Calculated properties

1. rock-salt CaPo, p-type carriers: r2SCAN + SOC (remark: The undoped crystal's own electrons and holes change the coefficient by 10 μV/K or more up to 10¹⁸ per cm³ at 900 K, and the second set's often at heavier doping and lower temperature too. Those values hang on the gap, and on giving electrons and holes the same relaxation time. r2SCAN usually makes a gap too narrow. HSE06 gives these bands a gap of 1.21 eV) peak relaxation-time-normalized power factor at 300 K 4.0 ×10¹⁰ W/(m K² s), peak relaxation-time-normalized power factor at 600 K 11 ×10¹⁰ W/(m K² s), peak relaxation-time-normalized power factor at 900 K 19 ×10¹⁰ W/(m K² s)
2. InAsS3 (No. 36), free carriers (electrons): HSE06 + SOC maximum S²σ/τ at 600 K for abs(S) ≥ 100 μV/K 19 ×10¹⁰ W/(m K² s), maximum S²σ/τ at 900 K for abs(S) ≥ 100 μV/K 43 ×10¹⁰ W/(m K² s)
3. PbHfS3 (No. 62), free carriers (electrons): r2SCAN + SOC peak relaxation-time-normalized power factor at 300 K 14 ×10¹⁰ W/(m K² s), peak relaxation-time-normalized power factor at 600 K 33 ×10¹⁰ W/(m K² s), peak relaxation-time-normalized power factor at 900 K 47 ×10¹⁰ W/(m K² s)
4. Bi2Cu2O2TeSe (No. 99), p-type carriers: r2SCAN + SOC (remark: The undoped crystal's own electrons and holes change the coefficient by 10 μV/K or more up to 10²⁰ per cm³ at 300 K, up to 10²⁰ at 600 K and up to 10²¹ at 900 K, and the second set's often at heavier doping and lower temperature too. Those values, of which some even have their sign reversed, hang on the gap, and on giving electrons and holes the same relaxation time. r2SCAN can close a real gap. HSE06 gives these bands a gap of 0.24 eV) peak relaxation-time-normalized power factor at 300 K 35 ×10¹⁰ W/(m K² s), peak relaxation-time-normalized power factor at 600 K 50 ×10¹⁰ W/(m K² s), peak relaxation-time-normalized power factor at 900 K 51 ×10¹⁰ W/(m K² s)
5. Sn2Te5 (No. 12), p-type carriers: r2SCAN + SOC (remark: The undoped crystal's own electrons and holes change the coefficient by 10 μV/K or more up to 10¹⁸ per cm³ at 300 K, up to 10¹⁹ at 600 K and up to 10¹⁹ at 900 K, and the second set's often at heavier doping and lower temperature too. Those values hang on the gap, and on giving electrons and holes the same relaxation time. r2SCAN usually makes a gap too narrow. HSE06 gives these bands a gap of 0.32 eV) maximum S²σ/τ at 300 K for abs(S) ≥ 100 μV/K 3.3 ×10¹⁰ W/(m K² s), maximum S²σ/τ at 600 K for abs(S) ≥ 100 μV/K 8.0 ×10¹⁰ W/(m K² s), maximum S²σ/τ at 900 K for abs(S) ≥ 100 μV/K 36 ×10¹⁰ W/(m K² s)
6. MoN2 (No. 194), p-type carriers: r2SCAN + SOC (remark: The undoped crystal's own electrons and holes change the coefficient by 10 μV/K or more up to 10¹⁸ per cm³ at 900 K, and the second set's often at heavier doping and lower temperature too. Those values hang on the gap, and on giving electrons and holes the same relaxation time. r2SCAN usually makes a gap too narrow. HSE06 gives these bands a gap of 1.50 eV) peak relaxation-time-normalized power factor at 300 K 9.7 ×10¹⁰ W/(m K² s), peak relaxation-time-normalized power factor at 600 K 30 ×10¹⁰ W/(m K² s), peak relaxation-time-normalized power factor at 900 K 54 ×10¹⁰ W/(m K² s)
7. BiAsTeSe2 (No. 160), p-type carriers: HSE06 + SOC peak relaxation-time-normalized power factor at 300 K 17 ×10¹⁰ W/(m K² s), peak relaxation-time-normalized power factor at 600 K 42 ×10¹⁰ W/(m K² s), peak relaxation-time-normalized power factor at 900 K 69 ×10¹⁰ W/(m K² s)
8. TiSn3O8 (No. 71), p-type carriers: r2SCAN + SOC peak relaxation-time-normalized power factor at 300 K 5.1 ×10¹⁰ W/(m K² s), peak relaxation-time-normalized power factor at 600 K 14 ×10¹⁰ W/(m K² s), peak relaxation-time-normalized power factor at 900 K 24 ×10¹⁰ W/(m K² s)
9. Ti3Sn7O20 (No. 65), p-type carriers: r2SCAN + SOC peak relaxation-time-normalized power factor at 300 K 4.1 ×10¹⁰ W/(m K² s), peak relaxation-time-normalized power factor at 600 K 11 ×10¹⁰ W/(m K² s), peak relaxation-time-normalized power factor at 900 K 18 ×10¹⁰ W/(m K² s)
10. Rb2P2S6 (Immm), electrons: r2SCAN + SOC peak relaxation-time-normalized power factor at 300 K 12 ×10¹⁰ W/(m K² s), peak relaxation-time-normalized power factor at 600 K 23 ×10¹⁰ W/(m K² s), peak relaxation-time-normalized power factor at 900 K 27 ×10¹⁰ W/(m K² s)
11. ordered Sr0.75Ca0.25S (No. 65), p-type carriers: HSE06 + SOC peak relaxation-time-normalized power factor at 300 K 10 ×10¹⁰ W/(m K² s), peak relaxation-time-normalized power factor at 600 K 32 ×10¹⁰ W/(m K² s), peak relaxation-time-normalized power factor at 900 K 55 ×10¹⁰ W/(m K² s)
12. Ca4SnSe5 (No. 12), free carriers (electrons): HSE06 + SOC peak relaxation-time-normalized power factor at 300 K 10 ×10¹⁰ W/(m K² s), peak relaxation-time-normalized power factor at 600 K 30 ×10¹⁰ W/(m K² s), peak relaxation-time-normalized power factor at 900 K 54 ×10¹⁰ W/(m K² s)